Task: estimate the r2SCAN result for Sr3Cu2TaO9 (P-3m1).
Answer: rigidity modulus 83.9 GPa, modulus of elasticity 214 GPa, Poisson's ratio 0.27, mass density 6.70 g/cm3, bulk modulus B 158 GPa and elastic anisotropy (universal index) 0.08

Task: estimate the r²SCAN+rVV10 result for W3Te2Se4 (P3m1).
Answer: average volume per atom 22.9 Å^3/atom

Task: estimate the r2SCAN result for UCoAs2 (P4/nmm).
Answer: NN Co–As separation 2.41 angstrom, nearest-neighbour As–As distance 2.84 angstrom and NN U–As separation 2.98 angstrom

Task: estimate the RS-DDH result for Na2Li2SSe (P4mm).
Answer: computed bandgap 4.33 eV

Q: What does r2SCAN give for LiTlPu2O8 (Cmmm)?
A: The hull distance is 69 meV/atom, the crystal binding energy relative to isolated atoms is 4.92 eV per atom, the mass density is 8.55 g/cm3 and the ΔEf with SOC is -2.247 eV per atom.

Q: What does DD-RSH-CAM give for a substitutional Al impurity at the Zn site (Al_{Zn}) in Sr9Cu2Zn4O14 (C2/m) (site 4i at 0.39 0 0.8)?
A: The transition level ε(-1/+1) measured from the VBM is 4.23 eV and the transition level ε(-1/+1) measured down from the CBM is 0.57 eV.

Q: What does r2SCAN give for a PtSn/AlGaN2(10-10) Schottky junction?
A: The interface energy per unit area is 1.75 J m⁻².

Q: What does r2SCAN give for a (0 1 1)-oriented Y2RuIrGa surface (Imm2) (terminated by Ga over Ru)?
A: The E_vac − EF is 4.19 eV.

Task: estimate the r2SCAN result for Sr3Ag7Sb4 (C2/m).
Answer: intraband plasma frequency 2.06 eV, vF,rms 5.62 ×10⁵ m/s, ρ·λ 68.0 ×10⁻¹⁶ Ω m², lowest Drude plasma frequency 1.14 eV, Drude plasma energy (maximum over directions) 3.06 eV and product of bulk resistivity and mean free path (ρ0λ) along the optimal axis 33.1 ×10⁻¹⁶ Ω m²

Q: What does r²SCAN shifted to the HSE06 gap give for Ba2Zn2As2O (P63/mmc)?
A: The refractive index n (λ → ∞) is 3.02, the high-frequency dielectric constant is 9.11, the real part of the complex refractive index at 589 nm is 3.53, the optical anisotropy Δn in the long-wavelength limit is 0.602, the optical anisotropy Δn (589 nm) is 0.950 and the direct absorption edge (α = 1 μm⁻¹) is 1.24 eV.

Q: What does r²SCAN+DMFT at 600 K with a fixed double counting give for Sc2Re2B2C (C2/m) (double counting: fixed, bands: r2scan, kelvin: 600)?
A: The magnetic-ion share of the DMFT DOS at the gap edge where that share is smaller (0 if gapless or if a wide band sets the gap) is 0.00 %.

Q: What does rVV10 give for Sn2As2Te5 (P-3m1)?
A: The computed bandgap is 0.18 eV.

Q: What does HSE06 give for Cl on O's site next to Si on Ga's site in β-Ga2O3 (C2/m)?
A: The net spin magnetic moment ms at defect charge +2 is 0 μB.

Q: What does r2SCAN give for CaOs2O6 (Pmc21)?
A: The largest atomic magnetic moment is 0.92 μB, the μ_0M_s is 0.00 T and the energy of the lowest non-ferromagnetic order relative to the ferromagnetic state is -183.6 meV per magnetic atom.

Task: estimate the HSE06 result for CuZn2GaS4 (I-4).
Answer: computed lowest direct band-gap energy E_dir 2.461 eV

Task: estimate the r²SCAN+rVV10 result for Ba2RhInN (P4/mmm) (remark: elastically unstable).
Answer: C11 86.9 GPa, C12 17.3 GPa, C13 32.7 GPa, C33 237 GPa, C44 24.8 GPa and C66 -1.5 GPa

Q: What does r2SCAN give for SrGaSi (P-6m2)?
A: The avg. Bader charge (Sr) is 1.34 e, the avg. Bader charge (Ga) is -0.48 e and the avg. Bader charge (Si) is -0.86 e.

Task: estimate the r2SCAN result for MgSi (P21/m).
Answer: avg. Bader charge (Mg) 1.58 e and avg. Bader charge (Si) -1.58 e

Task: estimate the G₀W₀@r²SCAN result for Li3SrTa4O12 (Im-3).
Answer: reduction in band dispersion at EF by G₀W₀ corrections to r²SCAN 0.00 %, G0W0 occupied bandwidth (r2SCAN starting point) 0.53 eV and Fermi-level renormalisation factor Z from single-shot GW on r²SCAN 0.64

Task: estimate the r2SCAN result for Sc5Te4 (I4/m) (remark: the magnetic order is undecided).
Answer: magnetic moment 0.47 Bohr magnetons per atom

Task: estimate the r2SCAN result for Y3Ag4Sn4 (Immm).
Answer: average interband ε₂ between 800 and 2500 nm 20

Task: estimate the r²SCAN+rVV10 result for the monolayer BiOBr/1T-TaS2 interface.
Answer: unrelaxed work of separation W_sep 0.233 J m⁻², height of the monolayer above the substrate surface 3.306 angstrom and work function Φ of the contact 5.203 eV

Q: What does r²SCAN+rVV10 give for ZrSe2 on ZrS2?
A: The binding energy per unit area is 13.67 meV/Å^2, the vdW gap width is 3.329 angstrom and the interfacial dipole shift is -0.016 eV.

Task: estimate the r2SCAN result for Ir as a dilute alloying solute in niobium monoarsenide (I41md) (remark: it replaces Nb).
Answer: solution energy referenced to the solute chemical potential at saturation 2.31 eV and volume change ΔV -2.7 Å³ per solute atom

Q: What does r2SCAN give for Sr3Ag3Au2 (Cmcm)?
A: The reflection dip wavelength λ_dip is 510 nm and the reflectance R(λ_dip) is 54 %.

Q: What does r²SCAN+rVV10 give for GdHCl2 (P63/mmc)?
A: The out-of-plane distance between a layer's outermost nuclei is 3.52 angstrom, the layer strain upon isolation from the bulk is 0.0 %, the interlayer distance in the bulk crystal is 6.46 angstrom and the distance of closest approach between atoms of different layers is 3.67 angstrom.

Task: estimate the MACE-MPA-0 (machine-learned potential) result for Ir4HgIn3 (P4/mmm) (remark: doubtful: it relaxed to a cell whose proportions differ from the given one's by over 8%).
Answer: average volume per atom 17.2 Å^3/atom

Task: estimate the r2SCAN result for the HfO2/SbW interface (remark: a learned potential made the glass).
Answer: work function of the separated electrode 4.39 eV and unrelaxed work of separation 0.308 J m⁻²

Task: estimate the HSE06 + spin-orbit coupling result for Al0.875Ga0.125As/GaAs0.8125Sb0.1875 on GaAs(110).
Answer: barrier height for electrons going from Al0.875Ga0.125As to GaAs0.8125Sb0.1875 -0.101 eV, barrier height for holes going from Al0.875Ga0.125As to GaAs0.8125Sb0.1875 -0.818 eV, computed band gap of Al0.875Ga0.125As 1.961 eV and computed band gap of GaAs0.8125Sb0.1875 1.042 eV

Q: What does r²SCAN+rVV10 give for La4SeS3 (Cmmm)?
A: The barycentre of the filled part of the S 3p band referenced to the Fermi energy is -4.67 eV.

Task: estimate the r2SCAN result for Nb4NiC2 (Cmcm).
Answer: g(EF) 0.59 per eV per atom

Q: What does r²SCAN with HSE06 band edges give for Na on the Lu site (Na_{Lu}) in sodium lutetium sulfide (R-3m) (remark: further charges may be stable)?
A: The unpaired electron number in the q = 0 state is 0.00, the unpaired electron number in the q = -1 state is 1 and the unpaired electron number in the q = -2 state is 0.00.